With r2SCAN meta-GGA, we obtain for BaPdAuIn$_2$ (P4/nmm) a small-sphere absorption in water over the 400–700 nm range of 29 μm²/μm³ and a small-sphere absorption in water over the 700–1350 nm range of 4.8 μm²/μm³.
With r2SCAN meta-GGA, we obtain for Rh$_6$Zn$_5$B (Immm) a small-sphere absorption in water over the 400–700 nm range of 18 μm²/μm³ and a small-sphere absorption in water over the 700–1350 nm range of 7.2 μm²/μm³.
With r2SCAN meta-GGA, we obtain for CaTiPt$_2$Ga$_2$ (P$\bar{3}$m1) a small-sphere absorption in water over the 400–700 nm range of 17 μm²/μm³ and a small-sphere absorption in water over the 700–1350 nm range of 6.5 μm²/μm³.
With r2SCAN meta-GGA, we obtain for Ca$_2$AgSi$_2$ (C2/m) a small-sphere absorption in water over the 400–700 nm range of 12 μm²/μm³ and a small-sphere absorption in water over the 700–1350 nm range of 6.8 μm²/μm³.
With r2SCAN meta-GGA, we obtain for Ca$_4$Hg$_3$Sb (I4/mmm) a small-sphere absorption in water over the 400–700 nm range of 27 μm²/μm³ and a small-sphere absorption in water over the 700–1350 nm range of 5.9 μm²/μm³.
With r2SCAN meta-GGA, we obtain for Y$_3$PdGa$_3$Si$_2$ (P$\bar{6}$2m) a small-sphere absorption in water over the 400–700 nm range of 11 μm²/μm³ and a small-sphere absorption in water over the 700–1350 nm range of 4.6 μm²/μm³.
Calculations on CuAgSn$_4$ (C2/c) with r2SCAN meta-GGA yield a small-sphere absorption in water over the 400–700 nm range of 8.4 μm²/μm³ and a small-sphere absorption in water over the 700–1350 nm range of 2.1 μm²/μm³.
Calculations on Ca$_2$Ni$_3$Ga (P6$_3$/mmc) with r2SCAN meta-GGA yield a small-sphere absorption in water over the 400–700 nm range of 21 μm²/μm³ and a small-sphere absorption in water over the 700–1350 nm range of 5.2 μm²/μm³.
Calculations on Heusler YPd$_2$Sb with r2SCAN meta-GGA yield a small-sphere absorption in water over the 400–700 nm range of 21 μm²/μm³ and a small-sphere absorption in water over the 700–1350 nm range of 4.1 μm²/μm³.
Calculations on L12 TiPt$_3$ with r2SCAN meta-GGA yield a small-sphere absorption in water over the 400–700 nm range of 5.8 μm²/μm³ and a small-sphere absorption in water over the 700–1350 nm range of 2.4 μm²/μm³.